Calculated properties

According to DFT-r2SCAN, Au4GaGe (space group P2/m) has an electrons per atom (filled shells, Ge 4s) of 1.8, a band centre from the Fermi level (filled shells, Ge 4s) of -8.28 eV, an electrons per atom (filled shells, Ge 4p) of 2.8 and a band centre from the Fermi level (filled shells, Ge 4p) of -4.11 eV.

According to DFT-r2SCAN, CsRb$_{14}$Tl$_{27}$ (space group P$\bar{6}$2m, hexagonal) has an electrons per atom (filled shells, Tl 6p) of 1.9 and a band centre from the Fermi level (filled shells, Tl 6p) of -2.36 eV.

According to DFT-r2SCAN, CsO$_8$PdRu$_2$ (space group C2/m, monoclinic) has an electrons per atom (filled shells, O 2p) of 4.7 and a band centre from the valence band top (filled shells, O 2p) of -4.52 eV.

According to r2SCAN+rVV10, AcRb$_2$Te$_4$U (space group P2/m, monoclinic) has an electrons per atom (filled shells, Rb 4p) of 6.0, a band centre from the valence band top (filled shells, Rb 4p) of -12.14 eV, an electrons per atom (filled shells, Ac 6d) of 1.9, an electrons per atom (filled shells, Ac 5f) of 0.4, a band centre from the valence band top (filled shells, Ac 5f) of -3.19 eV and an electrons per atom (filled shells, U 6d) of 1.9.

According to DFT-r2SCAN, Rh$_2$SnSr$_2$ (space group Fdd2, orthorhombic) has an electrons per atom (filled shells, Rh 4d) of 8.8, a band centre from the Fermi level (filled shells, Rh 4d) of -1.68 eV, an electrons per atom (filled shells, Sn 5s) of 1.5, a band centre from the Fermi level (filled shells, Sn 5s) of -7.76 eV, an electrons per atom (filled shells, Sn 5p) of 3.1 and a band centre from the Fermi level (filled shells, Sn 5p) of -2.67 eV.

According to r2SCAN+rVV10, C$_{10}$H$_7$N$_5$O$_2$ (space group Cc, monoclinic) has an electrons per atom (filled shells, C 2p) of 2.6, a band centre from the valence band top (filled shells, C 2p) of -5.40 eV, an electrons per atom (filled shells, H 1s) of 0.6, a band centre from the valence band top (filled shells, H 1s) of -6.89 eV, an electrons per atom (filled shells, O 2p) of 4.4 and a band centre from the valence band top (filled shells, O 2p) of -4.22 eV.

At the DFT-r2SCAN level, Pu$_2$Si$_3$Zn (space group Fmmm, orthorhombic) shows an electrons per atom (filled shells, Si 3p) of 2.8 and a band centre from the Fermi level (filled shells, Si 3p) of -3.52 eV.

According to DFT-r2SCAN, RhPdGa (space group I4mm) has an electrons per atom (filled shells, Rh 4d) of 8.4, a band centre from the Fermi level (filled shells, Rh 4d) of -2.20 eV, an electrons per atom (filled shells, Pd 4d) of 9.3, a band centre from the Fermi level (filled shells, Pd 4d) of -3.11 eV, an electrons per atom (filled shells, Ga 4s) of 1.0 and a band centre from the Fermi level (filled shells, Ga 4s) of -7.55 eV.

According to r2SCAN+rVV10, I$_7$SY$_3$ (space group P3m1, trigonal) has an electrons per atom (filled shells, Y 4d) of 1.8, an electrons per atom (filled shells, S 3p) of 4.7, a band centre from the valence band top (filled shells, S 3p) of -1.60 eV, an electrons per atom (filled shells, I 5p) of 5.3 and a band centre from the valence band top (filled shells, I 5p) of -1.44 eV.

At the r2SCAN+rVV10 level, Br$_6$CdPb$_2$ (space group P$\bar{3}$, trigonal) shows an electrons per atom (filled shells, Pb 6s) of 2.0, a band centre from the valence band top (filled shells, Pb 6s) of -6.41 eV, an electrons per atom (filled shells, Pb 6p) of 1.4, an electrons per atom (filled shells, Cd 4d) of 10, a band centre from the valence band top (filled shells, Cd 4d) of -7.33 eV and an electrons per atom (filled shells, Br 4p) of 5.5.

According to r2SCAN+U, CsSr2UO5 (space group Immm) has an electrons per atom (filled shells, Cs 5p) of 5.9, a band centre from the valence band top (filled shells, Cs 5p) of -8.61 eV, an electrons per atom (filled shells, U 6d) of 1.7, a band centre from the valence band top (filled shells, U 6d) of -3.82 eV, an electrons per atom (filled shells, U 5f) of 2.6 and a band centre from the valence band top (filled shells, U 5f) of -1.56 eV.

At the DFT-r2SCAN level, Co$_2$Sb$_2$ScV (space group Pmn2$_1$, orthorhombic) shows an electrons per atom (filled shells, Sb 5s) of 1.5, a band centre from the valence band top (filled shells, Sb 5s) of -10.01 eV, an electrons per atom (filled shells, Sb 5p) of 3.8 and a band centre from the valence band top (filled shells, Sb 5p) of -3.49 eV.

According to DFT-r2SCAN, Ir$_4$La$_2$Si$_3$Ti (space group P$\bar{4}$m2, tetragonal) has an electrons per atom (filled shells, Ir 5d) of 8.0, a band centre from the Fermi level (filled shells, Ir 5d) of -3.33 eV, an electrons per atom (filled shells, Si 3p) of 2.8 and a band centre from the Fermi level (filled shells, Si 3p) of -4.04 eV.

According to DFT-r2SCAN, P$_2$PdS$_3$Sc$_6$ (space group C2/m, monoclinic) has an electrons per atom (filled shells, Sc 3d) of 1.9, a band centre from the Fermi level (filled shells, Sc 3d) of -3.12 eV, an electrons per atom (filled shells, Pd 4d) of 9.3, a band centre from the Fermi level (filled shells, Pd 4d) of -3.63 eV, an electrons per atom (filled shells, P 3p) of 4.1 and a band centre from the Fermi level (filled shells, P 3p) of -3.42 eV.

According to DFT-r2SCAN, AsAuLa (space group P3m1, trigonal) has an electrons per atom (filled shells, La 5d) of 2.1, a band centre from the Fermi level (filled shells, La 5d) of -2.86 eV, an electrons per atom (filled shells, La 4f) of 0.2, a band centre from the Fermi level (filled shells, La 4f) of -2.41 eV, an electrons per atom (filled shells, Au 5d) of 9.5 and a band centre from the Fermi level (filled shells, Au 5d) of -5.51 eV.

According to DFT-r2SCAN, CsCaPO$_4$ (cesium calcium phosphate) (space group P2$_1$/m, monoclinic) has an electrons per atom (filled shells, Cs 5p) of 5.9, a band centre from the valence band top (filled shells, Cs 5p) of -6.31 eV, an electrons per atom (filled shells, P 3p) of 1.1, a band centre from the valence band top (filled shells, P 3p) of -4.28 eV, an electrons per atom (filled shells, O 2p) of 5.1 and a band centre from the valence band top (filled shells, O 2p) of -2.03 eV.